DFT results

crystal, space group, functional, computed band gap in the presence of spin-orbit coupling [eV]
Ta2NiSe5, Cmcm, HSE06, 0.00
Pt₄Ni₃Fe₄, Immm, r2SCAN, 0.00